Calculated properties

formula & symmetry & functional & adsorption energy of oxygen from HSE06 with the D4 dispersion correction [eV] & adsorption energy of sulfur from HSE06 with the D4 dispersion correction [eV] & oxygen adsorption energy minus sulfur adsorption energy using HSE06 with the D4 dispersion correction [eV] \\
\hline
(100) ordered CuGa$_{0.5}$Al$_{0.5}$Te$_{2}$ surface & I$\bar{4}$ & the study of adsorption in HSE06+D4 (starting from r2SCAN+rVV10's structures) & 0.37 & -1.36 & 1.722 \\